1. As1 K1 Zn1 (space group P6₃/mmc), holes: HSE06 + SOC maximum PF/τ at room temperature 8.1 ×10¹⁰ W/(m K² s), maximum PF/τ at 600 K 27 ×10¹⁰ W/(m K² s), maximum PF/τ at 900 K 50 ×10¹⁰ W/(m K² s)
2. As1 Ga4 N1 P2 (space group Cm): BEEF-vdW lowest ω_opt(Γ) (< 0 if imaginary) 73.07 cm-1